Formula; Symmetry; Method; θD from the mean sound velocity [K]
LiSr2AgO4; P4/mmm; AM05; 438.1